Simulation summary

rhombohedral TcCl3 (technetium trichloride) in R-3m / r2SCAN+rVV10 / bulk/shear modulus ratio: 1.88 / longitudinal wave velocity: 2.79 km/s / shear wave velocity: 1.56 km/s / Debye sound velocity vD: 1.73 km/s / θD: 177 K / amorphous limit of the lattice thermal conductivity: 0.38 W/m-K
Mg7NiO8 in P4/mmm / r2SCAN+U / rms displacement of Mg along c at 298 K: 0.063 Å / square root of the mean-square displacement (MSD) of Mg along an axis normal to c at 298 K: 0.063 Å / rms displacement of Ni along c at 298 K: 0.058 Å / square root of the mean-square displacement (MSD) of Ni along an axis normal to c at 298 K: 0.058 Å / rms displacement of O along c at 298 K: 0.063 Å / square root of the mean-square displacement (MSD) of O along an axis normal to c at 298 K: 0.063 Å
tetragonal Dy4Si2O7S3 in I4_1/amd / r²SCAN / enthalpy of formation: -3.2 eV atom⁻¹
Fe5Pt4 in I4/mmm / r²SCAN / Fe 3d orbital occupancy per atom: 6.6 / Fe 3d-band center vs. EF (occupied states): -3.24 eV / Pt 5d orbital occupancy per atom: 9.0 / Pt 5d-band center vs. EF (occupied states): -3.76 eV
LaTiNi2Ge2 in P-3m1 / RPA@r2SCAN / enthalpy of formation: -0.7 eV atom⁻¹
tetragonal HfMnRhFe in P4_222 / mBEEF / density of states within about 0.4 eV of the Fermi energy: 0.693 states/eV per atom / spin polarisation of the electronic states near the Fermi level: 36.92 % / maximum local spin moment: 3.729 μB
MgLaSn in I4/mmm / r²SCAN / frequency of the lowest Γ-point optical mode (negative values denote imaginary frequencies): 65.49 cm^-1
orthorhombic Tb2SiO4Se in Pbcm / r2SCAN shifted to the HSE06 gap / refractive index along the a axis at 589 nm: 2.26 / refractive index nb at 589 nm: 2.25 / refractive index at 589 nm for light polarized along c: 2.22